Simulation summary

PdCo2RhO6 (R3)
functional: vdW-DF2
net magnetic moment: 0.99 μB/formula unit

SrCuSF (Cmme)
functional: r2SCAN
net magnetic moment per formula unit: 0.00 μB

NaFeSe2 (Pna2_1, orthorhombic)
functional: r2SCAN
net moment: 0.00 μB/formula unit

Tl3ReO2(CN)4 (P-1)
functional: r2SCAN
net magnetic moment: 0.00 μB per formula unit

K6TiMn2F18 (P-3m1)
functional: PBE+U
remark: another spin order may be lower
magnetic moment: 5.99 μB per formula unit

MgSe (P4_2/mmc, tetragonal)
functional: r2SCAN
total spin moment: 0.00 μB/formula unit

SnVO4 (I4_1md, tetragonal)
functional: r2SCAN
net moment: 0.00 μB per formula unit

IrCo3Ag (R3m)
functional: BEEF-vdW
remark: another spin order may be lower
total magnetic moment: 5.79 μB/formula unit

LaFeC2 (Amm2, orthorhombic)
functional: r2SCAN
net magnetic moment: 0.00 μB/formula unit

ZrNb5InSb (Pmm2)
functional: r2SCAN+rVV10
net magnetic moment: 0.00 μB/formula unit

double perovskite Ba2NiMoO6
functional: r2SCAN
remark: not the ground state
total spin moment per formula unit: 2.0 μB

La4AsTe7 (P-4m2, tetragonal)
functional: r2SCAN
total magnetic moment: 0.00 μB/formula unit

SmNi2Sb2 (P4/nmm)
functional: PBEsol+U+SOC
remark: not the ground state
net moment: 5.96 μB per formula unit

Li3CuS2 (Ibam, orthorhombic)
functional: r2SCAN+rVV10
net magnetic moment: 0.00 μB/formula unit

Be3GaAlSi6O18 (P-31c, trigonal)
functional: r2SCAN
total spin moment: 0.00 μB per formula unit

Cs3KCo2W2N7 (Cmcm)
functional: r2SCAN
remark: the magnetic order is undecided
net moment per formula unit: 0.00 μB

CaLu2ZrN4 (Fmm2, orthorhombic)
functional: r2SCAN
magnetic moment: 0.00 μB per formula unit

Ag4Pd4Au2Po4Te7 (R-3m)
functional: r2SCAN+rVV10
total magnetic moment per formula unit: 0.00 μB

Ni16O15(OH)2 (P-1, triclinic)
functional: r2SCAN+U+rVV10
total spin moment per formula unit: 0.00 μB

DyCuOSe (P4/nmm)
functional: r2SCAN
remark: not the ground state
magnetic moment: 4.97 μB/formula unit

Bi2Sb2Se2S (R-3m)
functional: r2SCAN+D4
net magnetic moment: 0.00 μB per formula unit

MnCu (P4/mmm, tetragonal)
functional: r2SCAN+SOC
net magnetic moment per formula unit: 0.01 μB

Co5Si (Cmmm, orthorhombic)
functional: optB88-vdW
net moment: 5.24 μB/formula unit

CeTb3Se6 (R3, rhombohedral)
functional: r2SCAN
remark: 4f moments left out
total spin moment: 0.00 μB per formula unit